Calculated properties

* Li2EuSi (Pmmn, orthorhombic): r²SCAN energy above hull 0.0 meV/atom, cohesive energy 2.86 eV/atom, states at Fermi level 0.42 per eV per atom, unenhanced Sommerfeld coefficient 3.92 mJ/(mol K²), density 3.70 g/cm³
* Ca7Pt4Sn13 (P4/m, tetragonal): r²SCAN energy above hull 32 meV/atom, cohesive energy 4.01 eV/atom, states at Fermi level 0.43 per eV per atom, unenhanced Sommerfeld coefficient 24.2 mJ/(mol K²), density 7.08 g/cm³, formation energy with spin-orbit coupling -0.677 eV/atom
* FeRhSi (P4/nmm, tetragonal): r²SCAN energy above hull 22 meV/atom, cohesive energy 5.50 eV/atom, states at Fermi level 0.26 per eV per atom, unenhanced Sommerfeld coefficient 1.83 mJ/(mol K²), density 8.17 g/cm³
* Ti4N (Pm-3m, cubic): r²SCAN energy above hull 58 meV/atom, cohesive energy 5.52 eV/atom, states at Fermi level 0.64 per eV per atom, unenhanced Sommerfeld coefficient 7.55 mJ/(mol K²), density 4.75 g/cm³
* AuIn2 with Cu substituted for 3 of the 7 Au atoms: r²SCAN volume change on forming from the elements -0.388 %, heat of formation -0.209 eV/atom, energy above competing phases -0.023 eV/atom
* PtGa alloyed with Ni at 1 of 12 Pt positions and Al at 6 of 12 Ga positions: r²SCAN volume change on forming from the elements -10.6 %, heat of formation -0.866 eV/atom, energy above competing phases 0.0034 eV/atom
* Cu3AsSe3S (Cm): r²SCAN isochoric heat capacity (50 K) 68.8 J/(mol K), isochoric heat capacity (100 K) 132.8 J/(mol K), isochoric heat capacity (200 K) 176.8 J/(mol K), isochoric heat capacity (298 K) 188.8 J/(mol K), isochoric heat capacity (600 K) 196.8 J/(mol K), isochoric heat capacity (1000 K) 198.4 J/(mol K)
* SrPt2Zn2 (I4/mmm, tetragonal): r²SCAN energy above hull 72 meV/atom, cohesive energy 3.91 eV/atom, states at Fermi level 0.34 per eV per atom, unenhanced Sommerfeld coefficient 4.00 mJ/(mol K²), density 10.55 g/cm³, formation energy with spin-orbit coupling -0.661 eV/atom
* CrB-type VB, +2.4% biaxial strain in the (100) plane, other dimensions held: PBEsol+DMFT electronic heat capacity coefficient γ 1.908 mJ/(mol K²)
* amorphous Ga15Zn11.8Sn8.5Al5.3O59.3: r2SCAN+rVV10 (remark: a learned potential made the glass) vibrational entropy at 300 K 2.37 k_B per atom, zero-point energy 69.9 meV/atom
* Mg2ZnTeO6 (R3, rhombohedral): r²SCAN isochoric heat capacity (50 K) 19 J/(mol K), isochoric heat capacity (100 K) 61 J/(mol K), isochoric heat capacity (200 K) 139 J/(mol K), isochoric heat capacity (298 K) 183 J/(mol K), isochoric heat capacity (600 K) 229 J/(mol K), isochoric heat capacity (1000 K) 242 J/(mol K)
* amorphous MgZnAg (atomic ratio Mg:Zn:Ag = 70:27:3): r²SCAN (remark: a learned potential made the glass) states at Fermi level 0.35 per eV per atom, bare Sommerfeld coefficient 0.99 ×10⁻⁴ k_B/K per atom
* V3MoO6 (R3, rhombohedral): r2SCAN+U isochoric heat capacity (50 K) 15 J/(mol K), isochoric heat capacity (100 K) 61 J/(mol K), isochoric heat capacity (200 K) 145 J/(mol K), isochoric heat capacity (298 K) 190 J/(mol K), isochoric heat capacity (600 K) 232 J/(mol K), isochoric heat capacity (1000 K) 243 J/(mol K)
* NiCuAg3 (Cm), at 8 GPa: PBEsol+DMFT electronic heat capacity coefficient γ 7.620 mJ/(mol K²)
* La2Si2I (Imma, orthorhombic): r2SCAN+rVV10 energy above hull 33 meV/atom, cohesive energy 4.99 eV/atom, states at Fermi level 0.27 per eV per atom, unenhanced Sommerfeld coefficient 3.20 mJ/(mol K²), density 5.22 g/cm³, formation energy with spin-orbit coupling -1.081 eV/atom
* Y4AlSn3 (Pmm2): r²SCAN energy above hull 44 meV/atom, cohesive energy 4.51 eV/atom, states at Fermi level 0.57 per eV per atom, unenhanced Sommerfeld coefficient 10.72 mJ/(mol K²), density 5.68 g/cm³, formation energy with spin-orbit coupling -0.781 eV/atom
* BaCu2O2 (I41/amd, tetragonal): a learned potential, quasi-harmonic to first order, at constant pressure, without any electrons' part, on a structure that the potential relaxed and DFT didn't heat capacity at constant pressure at 300 K by a learned potential 107.5 J/(mol K)
* Sc2WRh5B2 (P4/mbm, tetragonal): r²SCAN energy above hull 84 meV/atom, cohesive energy 6.24 eV/atom, states at Fermi level 0.58 per eV per atom, unenhanced Sommerfeld coefficient 13.7 mJ/(mol K²), density 9.93 g/cm³, formation energy with spin-orbit coupling -0.672 eV/atom
* Mn2CoGe (Imm2, orthorhombic): r²SCAN isochoric heat capacity (50 K) 21.6 J/(mol K), isochoric heat capacity (100 K) 59.2 J/(mol K), isochoric heat capacity (200 K) 86.4 J/(mol K), isochoric heat capacity (298 K) 93.2 J/(mol K), isochoric heat capacity (600 K) 98.0 J/(mol K), isochoric heat capacity (1000 K) 99.2 J/(mol K)
* CdRhCl6 (R-3, rhombohedral): PBEsol+DMFT electronic heat capacity coefficient γ 25.568 mJ/(mol K²)
* Hf4SbAsP2 (P-6m2, hexagonal): r²SCAN energy above hull 4 meV/atom, cohesive energy 5.93 eV/atom, states at Fermi level 0.21 per eV per atom, unenhanced Sommerfeld coefficient 3.92 mJ/(mol K²), density 10.3 g/cm³, formation energy with spin-orbit coupling -1.225 eV/atom
* Ca2Si9B36C (Cm): r²SCAN vibrational entropy (50 K) 5 J/(mol K), vibrational entropy (100 K) 48 J/(mol K), vibrational entropy (200 K) 211 J/(mol K), vibrational entropy (298 K) 418 J/(mol K), vibrational entropy (600 K) 998 J/(mol K), vibrational entropy (1000 K) 1541 J/(mol K)
* FeIrSi2 (P4/mmm, tetragonal): PBEsol+DMFT electronic heat capacity coefficient γ 5.576 mJ/(mol K²)
* Fe6Co2N (I4/mmm, tetragonal): r²SCAN energy above hull 67 meV/atom, cohesive energy 4.77 eV/atom, states at Fermi level 0.42 per eV per atom, unenhanced Sommerfeld coefficient 9.00 mJ/(mol K²), density 7.69 g/cm³
* MnFe (Pmma, orthorhombic): PBEsol+DMFT electronic heat capacity coefficient γ 8.310 mJ/(mol K²)
* Ta3FeN (Cmcm, orthorhombic): r²SCAN energy above hull 74 meV/atom, cohesive energy 7.27 eV/atom, states at Fermi level 0.57 per eV per atom, unenhanced Sommerfeld coefficient 6.65 mJ/(mol K²), density 14.77 g/cm³, formation energy with spin-orbit coupling -0.609 eV/atom
* VS3 (P-1, triclinic), +3% shear strain between [100] and [010]: PBEsol+DMFT electronic heat capacity coefficient γ 15.644 mJ/(mol K²)
* Ba2NiPtN (P4/mmm, tetragonal): r²SCAN energy above hull 70 meV/atom, cohesive energy 4.48 eV/atom, states at Fermi level 0.31 per eV per atom, unenhanced Sommerfeld coefficient 3.65 mJ/(mol K²), density 7.94 g/cm³, formation energy with spin-orbit coupling -0.607 eV/atom
* La2Cu3Ga (Fmmm, orthorhombic): r²SCAN energy above hull 37 meV/atom, cohesive energy 4.04 eV/atom, states at Fermi level 0.87 per eV per atom, unenhanced Sommerfeld coefficient 12.30 mJ/(mol K²), density 6.89 g/cm³
* CuVCl4 (P2/m, monoclinic): r2SCAN+U+rVV10 energy above hull 3 meV/atom, states at Fermi level 0.57 per eV per atom, unenhanced Sommerfeld coefficient 8.04 mJ/(mol K²), density 3.38 g/cm³
* TaCo4Ga3 (I4/mmm, tetragonal): PBEsol+DMFT electronic heat capacity coefficient γ 48.184 mJ/(mol K²)
* FeI2 (C2/m, monoclinic): r2SCAN+U+rVV10 vibrational entropy (50 K) 26.4 J/(mol K), vibrational entropy (100 K) 62.7 J/(mol K), vibrational entropy (200 K) 109.5 J/(mol K), vibrational entropy (298 K) 138.3 J/(mol K), vibrational entropy (600 K) 189.9 J/(mol K), vibrational entropy (1000 K) 228.0 J/(mol K); vs experimental value: FeI2 (CdI2 type (I), P-3m1): standard entropy = 40 cal/(mol K) (298 K)